First-principles data

DFT (r2SCAN) gives tetragonal NaLaO₂ (sodium lanthanum oxide) in I4₁/amd a magnetic moment of 0.00 μB/atom.

DFT (r2SCAN) predicts that MgRhIrS4 in Imma (temperature: 300) has a lattice thermal conductivity in its best direction at 300 K by the Boltzmann equation in r2SCAN of 26.73 W/(m K), a mean lattice thermal conductivity with one isotope of each element at 300 K by the Boltzmann equation in r2SCAN of 24.02 W/(m K), a share of the heat-carrying phonons' scattering that is by four-phonon collisions at 300 K by the Boltzmann equation in r2SCAN of 2.7 %, a free path beyond which half of the heat is carried at 300 K by the Boltzmann equation in r2SCAN of 201.8 nm, a lattice thermal conductivity along a at 300 K by the Boltzmann equation in r2SCAN of 26.73 W/(m K) and a lattice thermal conductivity along b at 300 K by the Boltzmann equation in r2SCAN of 21.99 W/(m K).

hybrid DFT (HSE06) gives the Al–C complex (Al(Ge)–C(Ge)) in Ge (germanium) a net spin moment (charge -1) of 0 μB.

r2SCAN+U gives monoclinic Cl₂CoF₄K₂ in C2/m a calculated band gap of 1.63 eV.

HSE06 + spin-orbit coupling gives tetragonal As₄BeGe₂Zn in I4̄2m a undoped conductivity over relaxation time (a, 300 K) of 0.00085 ×10¹⁸ per Ω m s, a undoped conductivity over relaxation time (a, 600 K) of 0.095 ×10¹⁸ per Ω m s, a undoped conductivity over relaxation time (a, 900 K) of 0.63 ×10¹⁸ per Ω m s, a undoped conductivity over relaxation time (c, 300 K) of 0.00069 ×10¹⁸ per Ω m s, a undoped conductivity over relaxation time (c, 600 K) of 0.080 ×10¹⁸ per Ω m s and a undoped conductivity over relaxation time (c, 900 K) of 0.54 ×10¹⁸ per Ω m s.

hybrid DFT (HSE06) predicts that the B–N complex (B(Si)–N(O)) in α-quartz silicon dioxide (remark: B_Si–N_O(+3) may not be converged; B_Si–N_O(+2) has rearranged away from the named sites; the host may rearrange around B_Si–N_O(+2); the host may rearrange around B_Si–N_O(+3)) has a transition level above valence band (+3/+2) of 0.14 eV and a transition level below conduction band (+3/+2) of 7.64 eV.

DFT (r2SCAN) predicts that hexagonal Zn₅Zr in P6/mmm has a wavelength (dip in reflectance) of 430 nm and a reflectance (dip in reflectance) of 42 %.

hybrid DFT (HSE06) gives trigonal AlBaO₆Os in P312 a sizes of the largest moments within atomic spheres (Os) of 0.45 μB.